First-principles data

AuAgZr [P-6m2, no. 187] by DFT-r2SCAN → interband ε2 at 3 eV 9.0, interband ε2 at 5 eV 9.1
Sr3Ag4Sn4 [Immm] by DFT-r2SCAN → interband ε2 at 0.5 eV 46, interband ε2 at 0.75 eV 30, interband ε2 at 1 eV 16, interband ε2 at 1.25 eV 13, interband ε2 at 1.5 eV 12, interband ε2 at 2 eV 10
Pt5Sr2B4 [C2/m, no. 12] by DFT-r2SCAN → interband ε2 at 0.5 eV 45, interband ε2 at 0.75 eV 25, interband ε2 at 1 eV 27, interband ε2 at 1.25 eV 22, interband ε2 at 1.5 eV 19, interband ε2 at 2 eV 15
Mg3TiIr2 [Fd-3m] by DFT-r2SCAN → interband ε2 at 3 eV 20, interband ε2 at 5 eV 7.1
ZnCo2C [R-3m, no. 166] by DFT-r2SCAN → interband ε2 at 0.5 eV 15, interband ε2 at 0.75 eV 31, interband ε2 at 1 eV 34, interband ε2 at 1.25 eV 40, interband ε2 at 1.5 eV 20, interband ε2 at 2 eV 14
ZnNi2Ca2 [Immm, no. 71] by DFT-r2SCAN → interband ε2 at 3 eV 9.0, interband ε2 at 5 eV 3.0
GaFeMn [I4mm, no. 107] by DFT-r2SCAN → interband ε2 at 0.5 eV 25, interband ε2 at 0.75 eV 19, interband ε2 at 1 eV 22, interband ε2 at 1.25 eV 20, interband ε2 at 1.5 eV 15, interband ε2 at 2 eV 15
CuV2Ti [P4mm, no. 99] by DFT-r2SCAN → interband ε2 at 0.5 eV 73, interband ε2 at 0.75 eV 57, interband ε2 at 1 eV 43, interband ε2 at 1.25 eV 33, interband ε2 at 1.5 eV 31, interband ε2 at 2 eV 26